r2SCAN gives RuCa$_3$LiO$_6$ (R-3c, rhombohedral) a largest atomic magnetic moment of 1.54 Bohr magnetons, a J$_s$ of 0.00 T and an energy by which FM order is favored over the best competing order of -38 meV per magnetic atom.
r2SCAN+rVV10 gives TiPt$_2$SiS$_6$ (P6$_3$/mmc, hexagonal) (remark: the magnetic order is undecided) a largest atomic magnetic moment of 0.12 Bohr magnetons, a J$_s$ of 0.03 T, a magnitude of the spin polarization at the Fermi level of 6 % and an energy by which FM order is favored over the best competing order of 2 meV per magnetic atom.
r2SCAN+rVV10 gives Y-123 (Cu$_3$YBa$_2$O$_7$) a largest atomic magnetic moment of 0.40 Bohr magnetons, a J$_s$ of 0.00 T, a magnitude of the spin polarization at the Fermi level of 0.00 % and an energy by which FM order is favored over the best competing order of -25 meV per magnetic atom.
r2SCAN+U gives OsVO4 (Cmmm) a largest atomic magnetic moment of 1.14 Bohr magnetons, a J$_s$ of 0.00 T, a magnitude of the spin polarization at the Fermi level of 0.00 % and an energy by which FM order is favored over the best competing order of -11 meV per magnetic atom.
r2SCAN predicts that MoMn$_3$N$_4$ (Pmn2$_1$, orthorhombic) has a largest atomic magnetic moment of 3.68 Bohr magnetons, a J$_s$ of 0.00 T and an energy by which FM order is favored over the best competing order of -284 meV per magnetic atom.
r2SCAN predicts that Zn$_3$Co (R3, rhombohedral) (remark: the magnetic order is undecided) has a largest atomic magnetic moment of 1.83 Bohr magnetons, a J$_s$ of 0.22 T and a magnitude of the spin polarization at the Fermi level of 27 %.
r2SCAN gives GaFe$_2$ (Pnma, orthorhombic) a largest atomic magnetic moment of 2.66 Bohr magnetons, a J$_s$ of 1.56 T, a magnitude of the spin polarization at the Fermi level of 14 % and an energy by which FM order is favored over the best competing order of 113 meV per magnetic atom.
r2SCAN predicts that IrCoMn$_2$Si$_2$ (Pmn2$_1$, orthorhombic) has a largest atomic magnetic moment of 3.59 Bohr magnetons, a J$_s$ of 1.17 T, a magnitude of the spin polarization at the Fermi level of 25 % and an energy by which FM order is favored over the best competing order of 32 meV per magnetic atom.